Calculated properties

petedunnite (CaZnSi2O6) in C2/c, Li on Ca's site; r2SCAN with HSE06 band edges (remark: further charges may be stable); emission width at 300 K (electron capture at charge 0): 0.80 eV
MnP-type platinum silicide, isolated Cr solute atom; DFT-r2SCAN (remark: it replaces Pt; with a chemical potential of -1.38 eV for the replaced atom); heat of solution from its element: -0.56 eV
Sr₅InAl₈ in R3̄m; DFT-r2SCAN; bulk modulus: 45 GPa
Ca₃Zn₃Si in C2/m; DFT-r2SCAN (remark: metallic, and in good metals electrons carry most of the heat); bulk over shear modulus: 1.74; longitudinal sound speed: 4.79 km/s; transverse sound speed: 2.74 km/s; mean sound speed: 3.04 km/s; Debye temperature: 317 K; minimum lattice thermal conductivity: 0.70 W/(m K)
SrGa₂BiAs in R3̄m; r2SCAN+rVV10; computed band gap: 0.0 eV
scheelite-type hafnium germanate; DFT-HSE06; computed band gap: 6.2 eV
Pu₇PBr₁₂ in R3̄; r2SCAN+U; plasma frequency: 0.32 eV; rms Fermi velocity: 0.35 ×10⁵ m/s; resistivity times mean free path: 203 ×10⁻¹⁶ Ω m²; lowest plasma frequency: 0.32 eV; highest plasma frequency: 0.33 eV; resistivity times mean free path along best axis: 188 ×10⁻¹⁶ Ω m²
ZnZrGeO₅ in Pbam; r2SCAN+U; volume: 10 Å³ per atom
Sr4Pd3PtAs4 in C2; DFT-r2SCAN; mean distance from Pt to its 3 nearest neighbours: 2.478 Å; mean distance from Pd to its 3 nearest neighbours: 2.505 Å
CuZnGaSe₃ in Cm; r2SCAN + spin-orbit coupling (remark: The undoped crystal's own electrons and holes change the coefficient by 10 μV/K or more up to 10¹⁸ per cm³ at 600 K and up to 10¹⁹ at 900 K, and the second set's often at heavier doping and lower temperature too. Those values, of which some even have their sign reversed, hang on the gap, and on giving electrons and holes the same relaxation time. r2SCAN usually makes a gap too narrow. HSE06 gives these bands a gap of 1.17 eV); undoped Seebeck coefficient (third, 300 K): -730 μV/K; undoped Seebeck coefficient (third, 600 K): -384 μV/K; undoped Seebeck coefficient (third, 900 K): -279 μV/K
Zr₅Sn₄ in P6₃/mcm, (101̄2) surface; DFT-r2SCAN; work function: 3.8 eV
rubidium perrhenate in Pnma; DFT-HSE06; computed least direct gap: 5.93 eV